Calculated properties

TlLuOS (P-3m1) / r²SCAN+rVV10 / volumetric mass density: 8.65 g/cm³ / energy above the lowest-energy combination of other phases: 35 meV atom⁻¹ / energy of cohesion: 5.54 eV/atom
ordered Zr$_{0.5}$Ti$_{0.5}$S$_3$ (Pm) / vdW-DF-cx / volumetric mass density: 3.57 g/cm³ / energy above the lowest-energy combination of other phases: 16 meV atom⁻¹
LaPbSn$_2$ (P4/mmm) / r²SCAN / volumetric mass density: 8.47 g/cm³ / energy above the lowest-energy combination of other phases: 9 meV atom⁻¹ / energy of cohesion: 3.87 eV/atom / density of states at the Fermi energy: 0.69 per eV per atom
PdIn (P6/mmm) / r²SCAN+rVV10 / volumetric mass density: 9.17 g/cm³ / energy above the lowest-energy combination of other phases: 45 meV atom⁻¹ / energy of cohesion: 4.09 eV/atom / density of states at the Fermi energy: 0.38 per eV per atom
Pd (Fm-3m), +1.5% biaxial strain in the (001) plane / PBEsol / volumetric mass density: 12.08 g/cm³ / ⟨d$_{NN}$⟩: 2.729 Å / distance from palladium to the closest atom in its first coordination shell: 2.729 Å / longest Pd bond length in the first coordination shell: 2.781 Å / ε$_⊥$ (normal to the (001) plane): -2.365 %; vs experiment: unstrained Pd (cubic, Fm-3m): density = 12 g/cm³ (293 K)
K2PdF4 (C2/m) / r²SCAN / volumetric mass density: 3.60 g/cm³ / energy above the lowest-energy combination of other phases: -30 meV atom⁻¹ / energy of cohesion: 3.72 eV/atom
H$_2$SO$_4$ (sulfuric acid) (C2/c) / r²SCAN / volumetric mass density: 2.09 g/cm³ / energy above the lowest-energy combination of other phases: -32 meV atom⁻¹
Cs$_4$CdAs$_2$ (R-3m) / r²SCAN / volumetric mass density: 3.88 g/cm³ / energy above the lowest-energy combination of other phases: -81 meV atom⁻¹ / energy of cohesion: 1.92 eV/atom
RbNb$_3$Sn$_2$Bi$_2$ (R-3m) / r²SCAN / volumetric mass density: 7.60 g/cm³ / energy above the lowest-energy combination of other phases: 7 meV atom⁻¹ / energy of cohesion: 4.14 eV/atom / density of states at the Fermi energy: 0.29 per eV per atom
AgI (silver iodide) (P6$_3$/mmc) / r²SCAN+rVV10 / volumetric mass density: 6.94 g/cm³ / energy above the lowest-energy combination of other phases: 16 meV atom⁻¹ / energy of cohesion: 2.56 eV/atom; vs experiment: AgI (phase not stated): density = 5.71 g/cm³ (298 K), cohesive energy = 108.3 kcal/mol, or 2.348 eV per atom
NaBiS$_2$ (sodium bismuth sulfide) (I4$_1$/amd) / r²SCAN+rVV10 / volumetric mass density: 5.34 g/cm³ / energy above the lowest-energy combination of other phases: 22 meV atom⁻¹ / energy of cohesion: 3.33 eV/atom
InCl3 (C2/m) / rev-vdW-DF2 / volumetric mass density: 3.43 g/cm³ / energy above the lowest-energy combination of other phases: -273 meV atom⁻¹; vs experiment: density = 3.46 g/cm³ (298 K)
Pb5Zn8S8 (P3m1) / r²SCAN / volumetric mass density: 6.25 g/cm³ / energy above the lowest-energy combination of other phases: 53 meV atom⁻¹ / energy of cohesion: 3.05 eV/atom / density of states at the Fermi energy: 0.16 per eV per atom
bcc sodium, initial structure: I-43d / PBEsol / volumetric mass density: 1.076 g/cm³; vs experiment: density = 0.97 g/cm³ (β, bcc, 293 K)
Nb4C3 (R-3m) / r²SCAN+rVV10 / volumetric mass density: 7.78 g/cm³ / energy above the lowest-energy combination of other phases: 25 meV atom⁻¹ / energy of cohesion: 7.85 eV/atom / density of states at the Fermi energy: 0.25 per eV per atom
ZnMnBr$_4$ (R-3m) / r²SCAN+U+rVV10 / volumetric mass density: 4.70 g/cm³ / energy above the lowest-energy combination of other phases: 25 meV atom⁻¹